Simulation summary

- beta-RbCrCl3 (space group C2/m): DFT-HSE06 (remark: not the ground state) magnetic moment per formula unit 4.0 μB
- GeI4Sn (space group No. 25): rev-vdW-DF2 magnetic moment per formula unit 0.00 μB
- AsTlY2 (space group No. 194): BEEF-vdW magnetic moment per formula unit 0.00 μB
- GeTeZr2 (space group No. 194): DFT-r2SCAN magnetic moment per formula unit 0.00 μB